DFT results

r²SCAN+rVV10 predicts that BiSc2Te (Pbcm) has a mean Bader charge (Sc) of 1.50 e, a mean Bader charge (Bi) of -1.59 e and a mean Bader charge (Te) of -1.42 e.
hybrid DFT (HSE06) predicts that a S substitutional on O in cubic O2Sn (Pa-3) (remark: further charges may be stable) has a transition level above valence band (+4/+2) of 1.33 eV, a transition level below conduction band (+4/+2) of 1.24 eV, a transition level above valence band (+2/0) of 2.22 eV and a transition level below conduction band (+2/0) of 0.34 eV.
DFT (r2SCAN) gives CuNiRhSn (F-43m) an interband ε2 (0.5 eV) of 32, an interband ε2 (0.75 eV) of 19, an interband ε2 (1 eV) of 20, an interband ε2 (1.25 eV) of 21, an interband ε2 (1.5 eV) of 17 and an interband ε2 (2 eV) of 13.
r²SCAN + spin-orbit coupling gives C2H2AgN7O4 (P212121) a valence spin splitting of 3 meV and a conduction spin splitting of 0.00 meV.
DFT (r2SCAN) gives K2Mg5Sn3 (I4/mmm) an interband ε2 (3 eV) of 28 and an interband ε2 (5 eV) of 1.9.
DFT (r2SCAN) gives Au2BaGeS4 (C222_1) (at 600 K) a lattice thermal conductivity within one 100 nm grain (a) of 0.83 W/(m K), a lattice thermal conductivity within one 100 nm grain (b) of 0.30 W/(m K) and a lattice thermal conductivity within one 100 nm grain (c) of 0.29 W/(m K).
DFT (r2SCAN) gives AgBiO2 (P6_3/mmc) a field gradient Vzz (Ag) of -23.4 ×10²¹ V/m², a field gradient's asymmetry (Ag) of 0.00, a field gradient Vzz (Bi) of 19.3 ×10²¹ V/m², a field gradient's asymmetry (Bi) of 0.00, a quadrupole coupling size (Bi) of 196 MHz and a highest NQR line (Bi) of 32.7 MHz.
r²SCAN+rVV10 with HSE06 band edges predicts that the ZrO2(110) [Fm-3m]/InGaSb2(112) [P-4m2] [zincblende (110)] interface has a valence offset (film less substrate) of -3.58 eV and a conduction offset (film less substrate) of 1.30 eV.
DFT (r2SCAN) gives Al3Ca3Sn2Zn (P-62m) a formation energy of -0.46 eV per atom.
DFT (r2SCAN) predicts that YSc5In2 (Pbam) has a resistivity times mean free path along worst axis of 29.5 ×10⁻¹⁶ Ω m² and a spin polarisation of current of 22 %.
DFT (r2SCAN) gives a random alloy of LaIn0.875Sc0.125O3 (Pnma) a mixing energy of 0.4 meV/atom, an interaction parameter of 0.017 eV per shared site, a density of 6.96 g/cm³ and a volume above Vegard's law of 0.0 %.
r²SCAN + spin-orbit coupling predicts that C20H20N4O6S2 (P-1) has a valence spin splitting of 0.00 meV, a valence spin splitting coefficient α of 0.00 eV Å, a conduction spin splitting of 0.00 meV and a conduction spin splitting coefficient α of 0.00 eV Å.